First-principles data

Within r2SCAN+rVV10, Al2P4S13 in P-1 is found to have an elastic stiffness constant C11 of 32.7 GPa, an elastic stiffness constant C12 of 8.3 GPa, an elastic stiffness constant C13 of 15.4 GPa, an elastic stiffness constant C22 of 64.0 GPa, an elastic stiffness constant C23 of 9.3 GPa and an elastic stiffness constant C33 of 27.3 GPa. Within r2SCAN+rVV10, In4BiTe2 in C2/m is found to have a N(E_F) of 0.32 per eV per atom.